DFT results

GaAs(100)/Ga2AsP(001) [zincblende (100)] interface, coincidence cell 4 by r2SCAN+rVV10 => distance between the closest film and substrate atoms 2.42 Å, interfacial dipole shift -0.05 eV
ZnAl2O4(111)/BiNbO4(010) interface by r2SCAN+rVV10 => shortest nearest-neighbor distance across the interface 1.69 Å
P-4m2 InGaAs2(001) [zincblende (100)] on F-43m ZnSe(100), fit 2 by r2SCAN+rVV10 => distance between the closest film and substrate atoms 2.39 Å
SiO2(001) [P41212]/ScNbO4(110) interface, coincidence cell 2 by r2SCAN+rVV10 => shortest nearest-neighbor distance across the interface 1.63 Å
Pt(110)/La2O2Te(103) interface by r2SCAN+rVV10 => shortest nearest-neighbor distance across the interface 2.08 Å, interface dipole potential step ΔV 1.94 eV
δ-NbN(100)/PbSe(100) interface by r2SCAN+rVV10 => shortest nearest-neighbor distance across the interface 2.87 Å
ScPd3(100)/Cu2ZnSnSe4(100) interface by r2SCAN+rVV10 => shortest nearest-neighbor distance across the interface 2.42 Å, interface dipole potential step ΔV -0.09 eV
ZrSi2(010)/AlGaN2(100) [wurtzite (11-20)] interface by r2SCAN+rVV10 => shortest nearest-neighbor distance across the interface 2.16 Å, interface dipole potential step ΔV -0.568 eV
trigonal SiO2(10-11)/CsF(110) interface, coincidence cell 2 by r2SCAN+rVV10 => shortest nearest-neighbor distance across the interface 1.59 Å
R-3m PtCoO2(0001) on Pnma Ba3GeO(010) by r2SCAN+rVV10 => shortest nearest-neighbor distance across the interface 2.08 Å, interface dipole potential step ΔV 2.98 eV
R-3m PtCoO2(01-12) on F-43m BeTe(110) by r2SCAN+rVV10 => shortest nearest-neighbor distance across the interface 1.57 Å, interface dipole potential step ΔV 0.513 eV
tetragonal YSi2(101)/NiF2(100) interface by r2SCAN+rVV10 => shortest nearest-neighbor distance across the interface 2.15 Å, interface dipole potential step ΔV -2.03 eV